Calculated properties

Formula; Space group; Functional; Formation energy per atom [eV/atom]
monoclinic Sr8Ag2N; C2/m; r2SCAN+rVV10; -0.2
orthorhombic NbRu; Pmmn; r2SCAN+rVV10; 0.1
triclinic PdSeICl; P-1; r2SCAN+rVV10; -0.4
cubic Rb2KAsF6; Fm-3m; r²SCAN; -2.7
orthorhombic SrHgSb2O7; Imma; HSE; -1.6
hexagonal Hf3In2B4; P-6m2; r²SCAN; -0.8
tetragonal TaZr2Mo5; I4/mmm; PET-OMAD-S (machine-learned potential); 0.0
rhombohedral Sr6Ir5O15; R32; r²SCAN; -1.9